Computed values

Q: What does r²SCAN+rVV10 give for the 155Gd Mössbauer spectrum of Cs2LiGdI6 in Fm-3m?
A: The isomer shift against a source in SmPd3 (Gd) is 0.54 mm/s and the quadrupole coupling (Gd) is 0.00 mm/s.

Q: What does r²SCAN+rVV10 give for P₄SeS in P-1, triclinic?
A: The formation energy is -0.03 eV per atom.

Q: What does r²SCAN+rVV10 give for CrTa2SeS5 in Cm (remark: metallic, and in good metals electrons carry most of the heat)?
A: The bulk over shear modulus is 1.72, the longitudinal sound speed is 3.64 km/s, the transverse sound speed is 2.08 km/s, the mean sound speed is 2.31 km/s, the Debye temperature is 256 K and the minimum lattice thermal conductivity is 0.60 W/(m K).

Q: What does Boltzmann equation in the hybrid HSE06 give for NaGeBO₄ in I-4, tetragonal?
A: The share of the lattice thermal conductivity that is tunnelling between modes at 300 K by the Boltzmann equation in HSE06 is 2.49 %, the ratio of the best direction's lattice thermal conductivity to the worst's at 300 K by the Boltzmann equation in HSE06 is 1.43, the lattice thermal conductivity in its worst direction at 300 K by the Boltzmann equation in HSE06 is 7.21 W/(m K), the mean width of the phonons, as a share of their frequency, at 300 K by the Boltzmann equation in HSE06 is 2.06 % and the mean lattice thermal conductivity in HSE06 at 300 K is 9.3 W/(m K).

Task: estimate the DFT-r2SCAN result for Nb₄AuC₂Se in P-6m2, hexagonal.
Answer: colour CIELAB (L*) 77, colour CIELAB (a*) 2, colour CIELAB (b*) 1 and colour CIELAB (C*) 2

Q: What does DFT-HSE06 give for In₃AlP₂Sb₂ in Cm, monoclinic?
A: The calculated band gap is 0.78 eV.

Q: What does optPBE-vdW give for SrMg₂H₆ in P-31m, trigonal?
A: The lowest optical phonon at the zone centre (negative if imaginary) is 119.5 cm⁻¹.

Task: estimate the r²SCAN+U result for RbBe₂MoF₈ in R-3, rhombohedral.
Answer: effective density of valence states at 300 K 1.2e+21 per cm³, distance to the next valence band of its spin 0.17 eV and distance to the valence top of the other spin 1.97 eV

Task: estimate the DFT-HSE06 result for SnSi₄ in I-4m2, tetragonal (using the GeSi₄ cell parameters) (remark: without LO-TO splitting).
Answer: highest zone-center phonon frequency 543 cm⁻¹

Task: estimate the DFT-r2SCAN result for CaCdSiS₄ in Ama2, orthorhombic.
Answer: electronic permittivity 5.15

Task: estimate the DFT-r2SCAN result for the (101) surface of Li4UO5 in I4/m (ending in O over Li, O and U, from the bulk band edges).
Answer: surface electron affinity 3.30 eV

Task: estimate the DFT-r2SCAN result for Sr₂Cu₂Zn₁₅ in R-3m, rhombohedral.
Answer: states at the Fermi level per eV per atom of its element (Sr 4d) 0.82, states at the Fermi level per eV per atom of its element (Cu 3d) 0.085 and states at the Fermi level per eV per atom of its element (Zn 3d) 0.008

Task: estimate the DFT-HSE06 result for Ta₇WC₄ in Pm, monoclinic.
Answer: density of states within about 0.4 eV of the Fermi level 0.261 states/eV per atom

Task: estimate the r²SCAN + SOC result for MoNi₃Pt₂ in C2/m, monoclinic.
Answer: spin magnetisation 0.17 T

Task: estimate the r²SCAN, against HSE06's band edges result for C replacing N in Ca₂PN₃ in Cmce, orthorhombic.
Answer: defect's donor level, below the conduction-band bottom 3.25 eV, defect's deepest level, from the nearer band edge 1.09 eV and dopant acceptor level above the valence-band top 1.09 eV

Task: estimate the DFT-r2SCAN result for IrCu₂Zn₂ in C2/c, monoclinic.
Answer: unscreened plasma energy of free electrons 4.90 eV, least unscreened plasma energy over polarisations 4.27 eV, lowest plasmon 14.56 eV, plasmonic quality −ε1/ε2 at 633 nm 0.44, sunlight absorbed by an opaque piece 36 % and daylight through a 10 nm film 28 %

Q: What does r²SCAN+U+rVV10 shifted to the HSE06 gap give for Cs₂NiI₄ in Cmmm, orthorhombic?
A: The refractive index at long wavelengths is 1.84, the electronic permittivity is 3.40, the refractive index at 589 nm is 2.01, the birefringence at long wavelengths is 0.199, the birefringence at 589 nm is 0.389 and the onset of direct absorption at 1 per μm is 2.23 eV.

Task: estimate the DFT-r2SCAN result for the (011) surface of Ca2PdZn2 in Immm (ending in Ca over Zn).
Answer: surface energy 0.80 J/m²

Task: estimate the DFT-r2SCAN result for Li₂TeS₃ in P2₁/c, monoclinic.
Answer: mean Bader charge (Li) 0.91 e, mean Bader charge (Te) 1.24 e and mean Bader charge (S) -1.02 e

Task: estimate the DFT-PBEsol result for SrCaAuP in F-43m, cubic.
Answer: mean electron effective mass 0.13 electron masses

Q: What does HSE06 + SOC give for In0.25Al0.75P/Al0.25Ga0.75As0.9375P0.0625 on In0.25Al0.75P(001)?
A: The electron barrier from the first layer into the second is 0.366 eV, the hole barrier from the first layer into the second is -0.809 eV, the calculated first layer's gap is 2.20 eV and the calculated second layer's gap is 1.75 eV.

Task: estimate the HISS result for CaCu₂Zn₂B in P4/mmm, tetragonal.
Answer: volume 15.3 Å³ per atom

Task: estimate the r²SCAN+U result for NaBaUO4 in I4mm.
Answer: mean Bader basin volume (Na) 10.9 Å³, mean Bader basin volume (Ba) 25.6 Å³, mean Bader basin volume (U) 15.2 Å³ and mean Bader basin volume (O) 18.1 Å³

Task: estimate the r²SCAN shifted to the HSE06 gap result for Ag₂GaAlO₄ in P-3m1, trigonal.
Answer: calculated onset above band gap 1.92 eV, onset of direct absorption at 10 per μm 4.43 eV, direct absorption at 589 nm 0.00 per μm and efficiency of an ideal solar cell 0.5 μm thick by direct absorption 0.0 %

Q: What does DFT-r2SCAN give for K₂EuNb₅O₁₅ in Pbam, orthorhombic?
A: The mean Bader basin volume (K) is 18.7 Å³, the mean Bader basin volume (Eu) is 14.6 Å³, the mean Bader basin volume (Nb) is 9.0 Å³ and the mean Bader basin volume (O) is 14.2 Å³.

Q: What does DFT-r2SCAN give for Y₃ScO in Pm-3m, cubic?
A: The density is 4.64 g/cm³, the energy above competing phases is 97 meV/atom, the cohesive energy is 5.04 eV/atom and the states at Fermi level is 0.87 per eV per atom.

Task: estimate the DFT-HSE06 result for a neutral Ge interstitial in SnGe3C2 in P3m1 (24-atom cell).
Answer: density of states within about 0.4 eV of the Fermi level 0.106 states/eV per atom

Task: estimate the DFT-r2SCAN result for NiRh₄ in I4/m, tetragonal.
Answer: net magnetic moment 0.35 μB per atom

Task: estimate the r²SCAN+rVV10 result for the CdSn₂As₂ (001) surface in I4₁/amd, tetragonal.
Answer: surface energy 0.55 J/m²

Task: estimate the DFT-r2SCAN result for Au₇Sn₃ in C2/m, monoclinic.
Answer: reflectance (450 nm) 70 %, reflectance (550 nm) 74 %, reflectance (633 nm) 75 % and reflectance (650 nm) 75 %

Q: What does DFT-HSE06 give for Ca₃GaO in Pm-3m, cubic ((001) biaxial strain, ε = +0.8%) (remark: doubtful)?
A: The lowest optical phonon at the zone centre (negative if imaginary) is 107.4 cm⁻¹.

Task: estimate the DFT-r2SCAN result for Mg₂Cu₆Ga₅ in Pm-3, cubic.
Answer: field gradient Vzz (Mg) -1.64 ×10²¹ V/m², field gradient's asymmetry (Mg) 0.51, quadrupole coupling size (Mg) 7.89 MHz and highest NQR line (Mg) 2.26 MHz